DFT results

According to r²SCAN, In2S3 (space group P2_1/m) has an electron mass (at 5° from the normal to the ab plane) of 0.20 m_e, an electron mass (along b) of 0.23 m_e and an electron mass (at 5° from a) of 0.26 m_e. According to HSE, the (211) MgAs2 surface (space group I4_122) (terminated by a half-occupied layer of As over Mg, from the bulk band edges) has a surface electron affinity of 4.21 eV. At the HISS level, Zr3S2SeTe3 (space group R3) (remark: doubtful) shows a calculated smallest direct gap of 1.165 eV. According to HSE, Zn2MnO4 (space group Pbam) has a calculated least direct gap of 3.44 eV. At the r2SCAN+rVV10 with HSE06 band edges level, the Ru(11-20)/1L-BiOI junction (remark: this method failed a lab check: a barrier's change between two contacts, against spectra) shows a hole barrier of 2.575 eV. According to r²SCAN, NiInPaS3 (space group Cmcm) has an electron density of states mass of 13 m_e, an effective density of conduction states at 300 K of 1.2e+21 per cm³, a distance to the next conduction band of 0.00 eV, a hole mass of 3.3 m_e, a hole density of states mass of 4.9 m_e and an effective density of valence states at 300 K of 2.7e+20 per cm³. At the r²SCAN level, Ca2NbWN5 (space group Cmc21) (at 600 K) shows a median free path (heat carriers) of 6.9 nm, a median speed (heat carriers) of 2.6 km/s and a median lifetime (heat carriers) of 2.7 ps. At the HSE level, CoAs2 (space group Pbca) shows a calculated band gap of 0.95 eV. In the lab, CoAs2 (P21/c) shows a band gap of 0.35 eV (thermal gap, approximate). At the r2SCAN+rVV10 with HSE06 band edges level, B_Ge in Ga4GeSb2Te (space group I-42m) (Δμ at the growth limit of lowest defect ΔHf) shows a formation energy with Fermi level at valence band top (charge 0) of 1.32 eV and a formation energy with Fermi level at valence band top (charge -1) of 1.33 eV. According to r²SCAN, DyRu2P2 (space group I4/mmm) has a mean Bader basin volume (Dy) of 15.2 Å³, a mean Bader basin volume (Ru) of 15.9 Å³ and a mean Bader basin volume (P) of 15.2 Å³. At the r2SCAN+rVV10 level, I-42d SiO2(001) on P-6m2 InSe(0001) shows a shortest distance across of 2.10 Å. According to r2SCAN+rVV10, Li4Mg3Zn9In4S20 (space group P1) has a density of 3.54 g/cm³, an energy above competing phases of 35 meV/atom and a cohesive energy of 3.59 eV/atom. At the r²SCAN level, Ba2NF (space group R-3m) shows an energy of formation of -1.97 eV per atom. At the r2SCAN+rVV10 level, KIn3Cl4 (space group P2/c) shows a field gradient Vzz (K) of -1.18 ×10²¹ V/m², a field gradient's asymmetry (K) of 0.69, a quadrupole coupling size (K) of 1.73 MHz and a highest NQR line (K) of 0.929 MHz. According to r²SCAN, Hf2Bi (space group C2/m) has a states at the Fermi level of 0.39 per eV per atom. At the HSE level, MgZnSe2 (space group R3m) (biaxially strained by +0.8% in the (10-10) plane) shows a volume of 25.0 Å³ per atom.